When tetragonal Hg₃Cd₃In in No. 107 (start: r²SCAN) is calculated with G₀W₀@r2SCAN, the G0W0 quasiparticle lifetime of electrons 2 eV above the Fermi level is 15.4 fs, the G0W0 electron inelastic mean free path at 2 eV is 21.9 nm, the hot-hole lifetime at 2 eV (G0W0) is 13.4 fs, the hot-hole inelastic mean free path λ_h at 2 eV from one-shot GW is 15.2 nm and the G0W0 electron inelastic mean free path at 5 eV is 3.6 nm.

We ran G₀W₀@r2SCAN on antiperovskite Sc₃InN and found that its G0W0 quasiparticle lifetime of electrons 2 eV above the Fermi level is 2.97 fs, its G0W0 electron inelastic mean free path at 2 eV is 0.8 nm, its G0W0 electron inelastic mean free path at 5 eV is 0.3 nm, its hot-hole lifetime at 2 eV (G0W0) is 6.1 fs and its hot-hole inelastic mean free path λ_h at 2 eV from one-shot GW is 2.2 nm.

We ran G₀W₀@r2SCAN on rhombohedral TaBe₃ in No. 166 and found that its G0W0 quasiparticle lifetime of electrons 2 eV above the Fermi level is 10.8 fs, its G0W0 electron inelastic mean free path at 2 eV is 5.6 nm, its G0W0 electron inelastic mean free path at 5 eV is 0.9 nm, its hot-hole lifetime at 2 eV (G0W0) is 5.7 fs and its hot-hole inelastic mean free path λ_h at 2 eV from one-shot GW is 2.0 nm.

We ran G₀W₀@r2SCAN on anti-CdI2-type dititanium oxide and found that its G0W0 quasiparticle lifetime of electrons 2 eV above the Fermi level is 5.1 fs, its G0W0 electron inelastic mean free path at 2 eV is 1.5 nm, its G0W0 electron inelastic mean free path at 5 eV is 0.7 nm, its hot-hole lifetime at 2 eV (G0W0) is 4.8 fs and its hot-hole inelastic mean free path λ_h at 2 eV from one-shot GW is 1.1 nm.

When tetragonal Nb₅Ga₃ in No. 140 is calculated with G₀W₀@r2SCAN, the G0W0 quasiparticle lifetime of electrons 2 eV above the Fermi level is 6.7 fs, the G0W0 electron inelastic mean free path at 2 eV is 1.73 nm, the G0W0 electron inelastic mean free path at 5 eV is 0.5 nm, the hot-hole lifetime at 2 eV (G0W0) is 5.3 fs and the hot-hole inelastic mean free path λ_h at 2 eV from one-shot GW is 1.0 nm.

We ran G₀W₀@r2SCAN on Heusler Pd₂ZrIn and found that its G0W0 quasiparticle lifetime of electrons 2 eV above the Fermi level is 5.5 fs, its G0W0 electron inelastic mean free path at 2 eV is 1.47 nm, its G0W0 electron inelastic mean free path at 5 eV is 1.1 nm, its hot-hole lifetime at 2 eV (G0W0) is 5.6 fs and its hot-hole inelastic mean free path λ_h at 2 eV from one-shot GW is 2.7 nm.